DFT results

We ran a learned potential on a-SiTiO$_x$ (Si:Ti = 95:5) and found that its mass density (ρ) is 2.198 g/cc, its atomic density is 65.002 atoms/nm³ and its mean coordination number (CN) of cations is 4.007.
We ran r2SCAN on Zr8Rh3Ag (P4/mmm) and found that its mean Bader effective charge Q_B of Zr is 0.83 e, its mean Bader effective charge Q_B of Rh is -1.68 e and its mean Bader effective charge Q_B of Ag is -1.17 e.
We ran r2SCAN+U on monoclinic Li4CrPaO6 (C2, no. 5) and found that its hole effective mass m_h* at 15° from [001] is 9.6 m_0, its m_h* (∥ b) is 14 m_0 and its m* of holes at 15° from the normal to (100) is 39 m_0.
We ran r2SCAN on cubic La2Pt2O7 (Fd-3m, no. 227) (absolute temperature 300 K) and found that its upper cut-off frequency enclosing 50% of the integrated spectral thermal conductivity κ(ω) for 100 nm grains is 83 cm^-1 and its upper cut-off frequency enclosing 90% of the integrated spectral thermal conductivity κ(ω) for 100 nm grains is 235 cm^-1.
When the (010) surface of monoclinic La3In2Ga2 (C2/m, no. 12) (slab thickness = 10.4 Å) is calculated with BEEF-vdW, the work function is 3.26 eV.
When rhombohedral Zr2V3Rh (R-3m, no. 166) is calculated with r2SCAN, the mean Bader basin volume V_Bader of Zr is 15.2 Å^3, the mean Bader basin volume V_Bader of V is 15.0 Å^3 and the mean Bader basin volume V_Bader of Rh is 23.5 Å^3.
When triclinic C18H13NO2 (P-1, no. 2) is calculated with r2SCAN+rVV10, the computed band gap is 1.57 eV.
We ran MS-PBEl on the (001) surface of orthorhombic BaCuSn2 (Cmcm, no. 63) (slab thickness = 4.6 Å) and found that its density of states within about 0.2 eV of the Fermi energy is 0.634 states/eV per atom.
We ran vdW-DF-cx on cubic MgIn5O8 (F-43m, no. 216) (remark: doubtful: it includes the strain energy of another functional's geometry) and found that its formation energy per atom is -1.79 eV/atom.
When SnVF2 (C2/m) is calculated with r2SCAN+U+rVV10, the magnetic moment is 0.00 Bohr magnetons per atom.
When Ag2ZnSiSSe3 (Cm) (+2.4% biaxial strain in the (001) plane) is calculated with r2SCAN, the cell parameter a is 11.10 Å, the b-axis lattice constant is 8.438 Å, the c lattice constant is 8.160 Å, the calculated density is 5.027 g/cc, the average nearest-neighbor distance is 2.342 Å and the distance from selenium to the closest atom in its first coordination shell is 2.248 Å.
We ran r2SCAN+rVV10 on Ta2RhS6 (C2/m) and found that its interband ε_2 averaged over 800–2500 nm is 6.7.
When Sr3CaSi4O12 (C2) is calculated with r2SCAN, the bulk elastic modulus is 93 GPa.
We ran r2SCAN+rVV10 on monoclinic Mo2SiO7 (C2, no. 5) (remark: the magnetic order is undecided) and found that its magnetic moment is 0.07 Bohr magnetons per atom.
We ran PBEsol on CoTe5 (Cmmm) and found that its V/N is 27.3 Å³ per atom.
When 4H-GaSe (absolute temperature 600 K) is calculated with r2SCAN+rVV10, the median group velocity of heat-carrying phonons along the direction of lowest thermal conductivity is 1.2 km s⁻¹ and the median τ of heat-carrying phonons along the direction of lowest κ is 43 ps.
When non-crystalline B59N30H11 (at.%, density 1.821 g/cm³) is calculated with r2SCAN+rVV10 (remark: a learned potential made the glass), the Cahill-Pohl minimum thermal conductivity at 300 K is 1.6 W/(m K), the κ_min (Cahill-Pohl, high-T limit) is 2.5 W/(m K), the longitudinal sound velocity is 9.28 km s⁻¹ and the shear-wave velocity V_S is 5.55 km s⁻¹.
We ran r2SCAN+rVV10 on Pnnm OsSb2(101) on P3121 BiPO4(10-10) and found that its shortest interatomic distance across the interface is 2.10 Å.
When hexagonal VWRuC (P-6m2, no. 187) is calculated with PBEsol, the V/N is 11.9 Å³ per atom.
We ran r2SCAN on tetragonal LaRuBN (P4/nmm, no. 129) and found that its unscreened Drude ħω_p is 4.70 eV, its minimum unscreened plasma energy over polarizations is 1.77 eV, its energy of the lowest plasmon mode is 13.01 eV, its α_s (opaque sample) is 42 %, its daylight transmittance of a 10 nm film is 38 % and its spectral width of the hyperbolic regime is 0.79 eV.
When trigonal NaInHfF6 (P312, no. 149) (under biaxial strain of +3% in the (10-10) plane) is calculated with BLYP, the V/N is 20.5 Å³ per atom.
We ran r2SCAN+rVV10 on P4/mmm Ba2Nb5O9(001) on P21/c As2Se3(010) and found that its shortest interatomic distance across the interface is 3.07 Å and its dipole potential step across the interface is -2.50 eV.
When CdBeTe2 (I-42d) is calculated with r2SCAN+rVV10, the electron DOS mass m_de is 0.68 m_0, the CB effective density of states at 300 K is 1.4e+19 cm⁻³, the energy separation between the two lowest conduction bands is 0.00 eV, the hole mass is 0.53 m_0, the hole DOS effective mass is 0.82 m_0 and the effective density of states in the valence band at 300 K is 1.9e+19 cm⁻³.
When orthorhombic Na2AuP (Cmcm, no. 63) is calculated with HSE06, the computed band gap is 0.77 eV.